Computed values

tetragonal BaLa2ZnS5 (I4/mcm) / r2SCAN / cell volume (Z = 4) 875.3 Å³
cubic Rh2ZrIn (Fm-3m) / r2SCAN / cell volume 270.9 Å³ / number of atoms in the cell 16
trigonal PtCuSn2 (P-3m1) / PBEsol / cell volume 76.89 Å³ / number of formula units Z 1
tetragonal Rb2PoBr6 (I4/m) / r2SCAN / cell volume (18 atoms) 663.2 Å³
MnGaSi (I4mm) / r2SCAN / cell volume 72.54 Å³ / number of atoms in the cell 6 / volume per atom 12.09 Å³
cubic Ti4Ru8SnGe3 (Pm-3m) / r2SCAN / cell volume 227.2 Å³ / number of formula units Z 1
orthorhombic TiNbAl6 (Cmmm) / optB88-vdW / cell volume 260.0 Å³ / number of formula units Z 2
tetragonal PtNi2Ga3 (P4/mmm) / r2SCAN+rVV10 / cell volume 76.49 Å³ / number of atoms in the cell 6 / volume per atom 12.75 Å³
hexagonal CaNiSi2 (P63/mmc) / r2SCAN / cell volume (Z = 2) 137.7 Å³
Ga2AlInSb4 (Pm) / LDA / cell volume 234.5 Å³ / number of formula units Z 1 / volume per atom 29.31 Å³
tetragonal RbAgC2 (P42/mmc) / PET-MAD-S 1.6 (machine-learned potential) / cell volume 212.7 Å³ / number of formula units Z 2 / volume per atom 26.58 Å³
Ga3AlAs3Sb (R3m) / GFN1-xTB (tight binding) / cell volume (hexagonal axes) 589.3 Å³ / number of atoms in the cell 24 / volume per atom 24.55 Å³
Sc5CoNi4 (P4/mmm) / r2SCAN / cell volume 155.9 Å³ / number of formula units Z 1
tetragonal CsK3Te2Cl8I4 (P-4m2) / r2SCAN / cell volume 638.5 Å³ / number of atoms in the cell 18
OsIn3 (P42/mnm) / AM05 / cell volume (Z = 4) 356.6 Å³
triclinic SrZnGa2S5 (P1) / r2SCAN / cell volume (Z = 8) 1684 Å³
cubic Be4N2S (Fd-3m) / r2SCAN / cell volume 478.8 Å³ / number of atoms in the cell 56
LaPd3S4 (Pm-3n) / LDA / cell volume 291.2 Å³ / number of atoms in the cell 16
tetragonal Cs2TaOBrF4 (I4mm) / SevenNet-l3i5 (machine-learned potential) / cell volume 513.1 Å³ / number of atoms in the cell 18 / volume per atom 28.50 Å³
monoclinic SnHfSSe3 (Pm) / PBE+D3(BJ) / cell volume (6 atoms) 147.6 Å³
Pu2Fe (P-62m) / PBEsol (remark: doubtful) / cell volume (9 atoms) 173.1 Å³ / volume per atom 19.24 Å³
tetragonal YScP2 (P4/mmm) / r2SCAN+rVV10 / cell volume (Z = 1) 83.40 Å³
tetragonal Sc3Ni2In (P4/mmm) / r2SCAN / cell volume 107.0 Å³ / number of formula units Z 1
Cs3ZnF6 (C2/m) / r2SCAN / cell volume 412.8 Å³ / number of formula units Z 2